First-principles data

We ran r2SCAN with HSE06 band edges on As_S in YPS [Pnma] (Wyckoff position 4c at (0.49, 0.25, 0.69)) and found that its zero-phonon line energy E_ZPL for capture of a hole by the defect with charge -1 is 0.58 eV, its Franck–Condon shift for hole capture at charge -1 is 0.29 eV, its ⟨ħω⟩ (h⁺ capture, initial q = -1) is 18 meV, its lower-bound estimate of the Huang–Rhys parameter S for hole trapping in charge state -1 is 15.9 and its crossing-point barrier for nonradiative multiphonon hole capture by the center in charge state -1 is 0.07 eV.
We ran r2SCAN with HSE06 band edges on Vac_O in Bi2Al4O9 [Pbam] (Wyckoff site 4g, x = 0.14, y = 0.07, z = 0) (remark: further charges may be stable) and found that its zero-phonon line energy E_ZPL for capture of a hole by the defect with charge +1 is 2.43 eV, its Franck–Condon shift for hole capture at charge +1 is 1.15 eV, its ⟨ħω⟩ (h⁺ capture, initial q = +1) is 43 meV, its lower-bound estimate of the Huang–Rhys parameter S for hole trapping in charge state +1 is 26.7, its crossing-point barrier for nonradiative multiphonon hole capture by the center in charge state +1 is 0.35 eV and its free-to-bound emission peak (radiative hole capture, initial q = +1) is 1.28 eV.
When F_O in C6H3Cl2OTl [P21/c] is calculated with r2SCAN+rVV10 with HSE06 band edges, the zero-phonon line energy E_ZPL for capture of a hole by the defect with charge 0 is 2.06 eV.
When N_S in Cu2CdSiSeS3 [Cm] (Wyckoff position 2a (0.89, 0, 0.74)) is calculated with r2SCAN with HSE06 band edges (remark: further charges may be stable), the zero-phonon line (ZPL) for electron capture at q = 0 is 1.39 eV, the relaxation energy for electron capture in charge state 0 is 0.18 eV, the average vibrational quantum for electron capture by a centre of charge 0 is 46 meV, the configuration-coordinate crossing-point barrier for electron capture by the 0 charge state is 2.05 eV, the luminescence peak if a centre of charge 0 captures an electron radiatively is 1.21 eV and the FWHM at 300 K of the luminescence from electron capture by a centre of charge 0 is 0.25 eV.
We ran r2SCAN+rVV10 with HSE06 band edges on Vac_Sr in Sr3AlAs3 [Cmce] (8f lattice site located at 0, 0.17, 0.15) (remark: further charges may be stable) and found that its zero-phonon line (ZPL) for electron capture at q = -1 is 0.98 eV, its relaxation energy for electron capture in charge state -1 is 0.29 eV, its average vibrational quantum for electron capture by a centre of charge -1 is 22 meV, its Huang–Rhys factor (lower bound) for electron capture in the -1 charge state is 13.1, its configuration-coordinate crossing-point barrier for electron capture by the -1 charge state is 0.40 eV and its luminescence peak if a centre of charge -1 captures an electron radiatively is 0.69 eV.
We ran r2SCAN with HSE06 band edges on interstitial V in epsilon-Ag2V4O11 [C2/m] (remark: further charges may be stable) and found that its zero-phonon line energy E_ZPL for capture of a hole by the defect with charge +4 is 1.21 eV, its Franck–Condon shift for hole capture at charge +4 is 0.69 eV, its ⟨ħω⟩ (h⁺ capture, initial q = +4) is 67 meV and its lower-bound estimate of the Huang–Rhys parameter S for hole trapping in charge state +4 is 10.3.
We ran r2SCAN+rVV10 with HSE06 band edges on Al_Te in silver aluminium telluride (AgAlTe2) [I-42d] and found that its zero-phonon line (ZPL) for electron capture at q = 0 is 1.12 eV, its relaxation energy for electron capture in charge state 0 is 0.13 eV, its average vibrational quantum for electron capture by a centre of charge 0 is 31 meV, its configuration-coordinate crossing-point barrier for electron capture by the 0 charge state is 1.92 eV, its luminescence peak if a centre of charge 0 captures an electron radiatively is 0.99 eV and its FWHM at 300 K of the luminescence from electron capture by a centre of charge 0 is 0.20 eV.
When Al_Si in pectolite (NaCa2Si3O8(OH)) (Wyckoff position 2i (0.15, 0.55, 0.78)) is calculated with r2SCAN with HSE06 band edges, the zero-phonon line (ZPL) for electron capture at q = 0 is 5.67 eV, the relaxation energy for electron capture in charge state 0 is 2.68 eV, the average vibrational quantum for electron capture by a centre of charge 0 is 56 meV, the Huang–Rhys factor (lower bound) for electron capture in the 0 charge state is 47.6, the configuration-coordinate crossing-point barrier for electron capture by the 0 charge state is 0.83 eV and the luminescence peak if a centre of charge 0 captures an electron radiatively is 2.99 eV.